First-principles data

Ga$_{7}$AlAs$_{8}$ in F-43m, v$_{\mathrm{As}}$, at (0.88, 0.88, 0.88), Wyckoff 16e, for the growth condition that minimizes the defect's E$_{f}$ / r²SCAN with HSE06 band edges (remark: further charges may be stable) / formation energy with Fermi level in mid gap: 2.82 eV
Zn2TeS in Cm, interstitial H, in the growth that favours it most / r²SCAN with HSE06 band edges / formation energy with Fermi level in mid gap: 2.13 eV
CuP$_{10}$ in P-1, Ge$_{\mathrm{P}}$, 2i site, fractional coordinates 0.5, 0.63, 0.25, growth regime where this defect forms most readily / r²SCAN+rVV10 with HSE06 band edges / formation energy with Fermi level in mid gap: 0.62 eV
TiAs$_{2}$O$_{7}$ in C2/c, Ho$_{\mathrm{Ti}}$, at the defect's most favorable μ limit / r²SCAN with HSE06 band edges (remark: further charges may be stable) / formation energy with Fermi level in mid gap: 2.27 eV